DFT results

## orthorhombic nickel vanadium oxide (Ni$_{3}$VO$_{5}$) (Pbcm)
r2SCAN+U results
conventional cell volume: 717.1 Å³
number of formula units Z: 8

## rhombohedral Hg$_{5}$SSe$_{2}$Te$_{2}$ (R3m)
PET-OMAD-S+D3(BJ) (machine-learned potential) results
conventional cell volume (hexagonal axes): 878.9 Å³
number of formula units Z: 3

## tetragonal La$_{8}$YCd intermetallic (P4/m)
r²SCAN results
volume of the conventional unit cell (Z = 1): 350.8 Å³
volume per atom: 35.08 Å³

## cubic Ti$_{2}$Ir intermetallic (Fd$\bar{3}$m)
SevenNet-l3i5 (machine-learned potential) results
volume of the conventional unit cell: 1582 Å³
number of atoms in the cell: 96
volume per atom: 16.48 Å³

## monoclinic lanthanum scandium indium oxide (La$_{2}$ScInO$_{6}$) (C2/m)
HSE results
unit cell volume: 272.9 Å³
number of formula units Z: 2
volume per atom: 13.65 Å³

## trigonal Al$_{2}$PSb (P3m1)
PET-MAD-S 1.6 (machine-learned potential) results
volume of the unit cell (4 atoms): 99.31 Å³

## trigonal lithium cobalt nickel silicide (Li$_{5}$CoNi$_{2}$Si$_{4}$) (P$\bar{3}$m1)
r²SCAN results
unit cell volume (12 atoms): 143.2 Å³

## rhombohedral niobium tungsten boride (Nb$_{2}$WB$_{6}$) (R$\bar{3}$m)
AM05 results
unit-cell volume (hexagonal axes): 240.2 Å³
number of atoms in the cell: 27
volume per atom: 8.896 Å³

## orthorhombic lithium gallium hydride (Imma)
r²SCAN results
cell volume V (Z = 4): 247.0 Å³

## Ga2InAs3 (Imm2)
GGA-PBE results
unit-cell volume (Z = 2): 307.3 Å³

## monoclinic cuprous oxide (C2/m)
r2SCAN+U+rVV10 results
cell volume V (Z = 24): 931.0 Å³

## tetragonal La$_{2}$SbO$_{2}$ (I4/mmm)
SevenNet-l3i5 (machine-learned potential) results
cell volume V (10 atoms): 231.6 Å³

## 3R beta-CuCNS
r²SCAN results
cell volume (hexagonal axes): 203.5 Å³
number of formula units Z: 3
volume per atom: 16.96 Å³

## Hf2TiN (P63/mmc)
LDA results
conventional cell volume: 122.9 Å³
number of formula units Z: 2

## tetragonal tin silicide (SnSi$_{5}$) (I$\bar{4}$m2)
LDA results
volume of the conventional unit cell: 257.9 Å³
number of formula units Z: 2

## PtCuZn (I4mm)
r2SCAN-L results
unit cell volume (Z = 2): 81.81 Å³

## B20 RuGe (P2$_{1}$3)
HISS results
cell volume V (8 atoms): 110.6 Å³

## tetragonal scandium aluminum antimonide (ScAl$_{4}$Sb$_{5}$) (I$\bar{4}$)
r²SCAN results
unit cell volume (Z = 2): 615.5 Å³

## zinc aluminate spinel (Fd$\bar{3}$m)
AM05 results
volume of the unit cell (56 atoms): 535.3 Å³

## orthorhombic gold gallium selenide (AuGaSe$_{2}$) (Ibam)
rev-vdW-DF2 results
unit cell volume: 368.5 Å³
number of atoms in the cell: 16

## In3Al2P2Bi3 (R3m)
HSE results
conventional cell volume (hexagonal axes, Z = 3): 913.4 Å³

## tetragonal barium cobalt silicide (BaCo$_{2}$Si$_{2}$) (I4/mmm)
GGA-PBEsol results
volume of the conventional unit cell: 179.4 Å³
number of formula units Z: 2

## tetragonal WCo intermetallic (P4/mmm)
r²SCAN results
unit cell volume (Z = 1): 26.50 Å³

## monoclinic zirconium titanate (P2/c)
rigid-ion Morse (force field) results
cell volume V (12 atoms): 154.1 Å³
volume per atom: 12.84 Å³

## tetragonal Ba$_{2}$La$_{5}$As$_{2}$Se$_{3}$S$_{2}$ (I4/mmm)
GGA-PBEsol results
conventional cell volume: 801.6 Å³
number of formula units Z: 2
volume per atom: 28.63 Å³

## hexagonal manganese molybdenum phosphide (MnMoP$_{2}$) (P6$_{3}$/mmc)
PET-OMat-S (machine-learned potential) results
unit-cell volume (8 atoms): 108.3 Å³

## orthorhombic WAu$_{3}$ intermetallic (Pmmn)
HSE03 results
unit cell volume: 134.7 Å³
number of formula units Z: 2

## orthorhombic indium monosulfide (Pnnm)
r²SCAN results
volume of the conventional unit cell: 198.8 Å³
number of atoms in the cell: 8

## GeSbSe3 (R-3)
rev-vdW-DF2 results
unit cell volume (hexagonal axes): 803.2 Å³
number of atoms in the cell: 30

## Sn2CGe (P-4m2)
GGA-PBEsol results
conventional cell volume: 86.57 Å³
number of atoms in the cell: 4

## hexagonal LaRu$_{2}$Zn intermetallic (P6$_{3}$/mmc)
MACE-MPA-0 (machine-learned potential) results
volume of the conventional unit cell: 443.9 Å³
number of formula units Z: 6

## orthorhombic Ir$_{2}$Co$_{3}$PtAl$_{2}$ intermetallic (Pmmm)
r²SCAN results
conventional cell volume: 105.3 Å³
number of atoms in the cell: 8